AMSET without the carriers' screening of phonons (r²SCAN's bands fitted to HSE06's, with spin-orbit coupling) predicts that tetragonal beryllium arsenide (space group I4̄2d) (temperature: 300, bands: hse06, carriers: electrons, doping: 19) has a Seebeck coefficient with 10¹⁹ electrons per cm³ at 300 K by AMSET of -144 μV/K, a peak power factor with electrons at 300 K by AMSET of 5.2 μW/(cm K²), a peak power factor with electrons at 300 K by AMSET along the best axis of 6.6 μW/(cm K²), a ratio of the best axis's peak power factor with electrons at 300 K by AMSET to the worst axis's at that doping of 2.7 and a peak figure of merit with electrons at 300 K for an assumed lattice of 0.14.